MACE-MPA-0 (machine-learned potential) gives In6N3P2As (No. 25) a volume of the unit cell of 208.9 Å³, a number of formula units Z of 1 and a volume per atom of 17.41 Å³.

r2SCAN predicts that CsLiZrS3 (No. 63) has a volume of the unit cell (24 atoms) of 591.6 Å³.

r2SCAN predicts that HfTiSe4 (No. 11) has a volume of the unit cell of 264.3 Å³ and a number of formula units Z of 2.

PBEsol predicts that CaAg2S4 (No. 88) has a volume of the unit cell of 575.0 Å³, a number of atoms in the cell of 28 and a volume per atom of 20.54 Å³.

AM05 predicts that RbKZnTe (F-43m) has a volume of the unit cell (Z = 4) of 555.9 Å³ and a volume per atom of 34.75 Å³.

PBEsol gives KIr2Ge2 (No. 139) a volume of the unit cell (Z = 2) of 191.1 Å³ and a volume per atom of 19.11 Å³.

HSE06+D3 gives ordered SbSe1.5S0.5 (No. 8) a volume of the unit cell of 644.4 Å³, a number of atoms in the cell of 24 and a volume per atom of 26.85 Å³.

WC predicts that Ca3PClBr2 (No. 123) has a volume of the unit cell of 190.3 Å³, a number of formula units Z of 1 and a volume per atom of 27.18 Å³.